First-principles data

Ag2Pt (P-3m1) by DFT (PBEsol) → conventional cell volume (Z = 1) 47.52 Å³
ZrNiGe half-Heusler by DFT (PBE) → conventional cell volume (Z = 4) 204.5 Å³
ZrRh2Cu (P4/mmm) by r2SCAN meta-GGA → conventional cell volume 59.04 Å³, number of formula units Z 1
TiTa5Ge3 (R3) by DFT (PBEsol) → conventional cell volume (hexagonal axes) 473.0 Å³, number of formula units Z 3
YGaAl2N4 (P3m1) by DFT (PBE) → conventional cell volume (Z = 1) 101.4 Å³, volume per atom 12.68 Å³
LiPbOBr (Pnma) by r2SCAN meta-GGA → conventional cell volume (Z = 4) 363.8 Å³
Cd2TiGeO6 (R-3) by HSE06 hybrid DFT → conventional cell volume (hexagonal axes, Z = 3) 318.0 Å³
CdHg3I3Br5 (Pmm2) by PBE+D3(BJ) → conventional cell volume 430.3 Å³, number of formula units Z 1
Ba3AgCd2In (Cmcm) by r2SCAN meta-GGA → conventional cell volume 985.6 Å³, number of atoms in the cell 28
Nb4W (I4/m) by WC → conventional cell volume 172.3 Å³, number of atoms in the cell 10
CsKSn2O3 (C2) by MACE-MPA-0+D3(BJ) (machine-learned potential) → conventional cell volume (Z = 4) 687.3 Å³
LaCsSeTe (R3m) by PET-OMat-S (machine-learned potential) → conventional cell volume (hexagonal axes, 12 atoms) 484.1 Å³, volume per atom 40.34 Å³
fct iron platinum by PET-OMat-S (machine-learned potential) → conventional cell volume 27.97 Å³, number of atoms in the cell 2
Na2MgC2O6 (R-3) by PET-OMAD-S+D3(BJ) (machine-learned potential) → conventional cell volume (hexagonal axes, 33 atoms) 336.6 Å³, volume per atom 10.20 Å³
LiVBr3 (R-3c) by DFT (PBE) → conventional cell volume (hexagonal axes) 738.6 Å³, number of atoms in the cell 30
CdPbAs2 (Aem2) by r2SCAN meta-GGA → conventional cell volume (Z = 8) 964.3 Å³, volume per atom 30.13 Å³
carbon bisulfide (R-3c) by rVV10 → conventional cell volume (hexagonal axes) 1815 Å³, number of atoms in the cell 72, volume per atom 25.21 Å³
TaNbCo4Ga2 (P4/mmm) by MACE-MPA-0 (machine-learned potential) → conventional cell volume 104.3 Å³, number of formula units Z 1, volume per atom 13.04 Å³
Mn5Co (Cmmm) by SevenNet-l3i5 (machine-learned potential) → conventional cell volume (Z = 2) 128.4 Å³
HfGa2 (P6/mmm) by SevenNet-0 (machine-learned potential) (remark: doubtful: it relaxed to a cell whose proportions differ from the given one's by over 8%) → conventional cell volume (3 atoms) 53.04 Å³
Ti2Pt3S5Se5 (P3m1) by GFN1-xTB (tight binding) (remark: doubtful: it relaxed to a cell whose proportions differ from the given one's by over 8%) → conventional cell volume (Z = 1) 263.9 Å³, volume per atom 17.59 Å³
Cd3Sn2PbAs3Sb3 (Cm) by r2SCAN meta-GGA → conventional cell volume (Z = 2) 770.4 Å³
ordered Sn0.125Ge0.625Si0.25 (P3m1) by GFN1-xTB (tight binding) → conventional cell volume 196.1 Å³, number of atoms in the cell 8, volume per atom 24.51 Å³
rock-salt yttrium(III) phosphide (Fm-3m) by LAK → conventional cell volume 188.2 Å³, number of atoms in the cell 8
Cd2Ge2As3P (C2) by r²SCAN+rVV10 → conventional cell volume 387.2 Å³, number of atoms in the cell 16
Mg6ZnInGa (P-62c) by DFT (PBEsol) → conventional cell volume 365.9 Å³, number of atoms in the cell 18
Mg3SbP (Pba2) by r²SCAN+rVV10 → conventional cell volume 2006 Å³, number of atoms in the cell 80
SrAg2GeSe4 (I222) by r2SCAN meta-GGA → conventional cell volume 412.3 Å³, number of atoms in the cell 16
BaTaO3 (Pm-3m) by DFT (PBE) → conventional cell volume (Z = 1) 70.11 Å³
V4MnFe2 (I4/mmm) by r2SCAN meta-GGA → conventional cell volume 181.9 Å³, number of formula units Z 2
Mg2GdAu (I4/mmm) by HSEsol → conventional cell volume (Z = 2) 163.0 Å³, volume per atom 20.38 Å³
LiCaF3 (Pm-3m) by r2SCAN meta-GGA → conventional cell volume 50.46 Å³, number of atoms in the cell 5